DFT results

crystal & symmetry & functional & result \\
\hline
PtSb$_4$ & Ccce & PBEsol & volume of the conventional unit cell 494.0 Å³; number of formula units Z 4 \\
La$_2$FeAlO$_6$ & Cmmm & r2SCAN+U & volume of the conventional unit cell (Z = 4) 458.4 Å³ \\
CrVSe$_3$ & P2$_1$/m & r2SCAN & volume of the conventional unit cell (10 atoms) 202.6 Å³ \\
BaNb$_2$O$_6$ & C2/m & r2SCAN & volume of the conventional unit cell (Z = 2) 282.4 Å³; volume per atom 15.69 Å³ \\
MnFe$_2$MgN & P4/mmm & PBEsol & volume of the conventional unit cell 53.19 Å³; number of atoms in the cell 5; volume per atom 10.64 Å³ \\
AsTaO4 & Cmmm & PBE & volume of the conventional unit cell (Z = 2) 149.3 Å³ \\
TaW$_2$N$_3$ & R32 & MS-B86bl & volume of the conventional unit cell (hexagonal axes) 187.1 Å³; number of formula units Z 3; volume per atom 10.39 Å³ \\
InNi$_4$Ga$_3$ & R$\bar{3}$m & MACE-MPA-0 (machine-learned potential) & volume of the conventional unit cell (hexagonal axes) 320.3 Å³; number of formula units Z 3 \\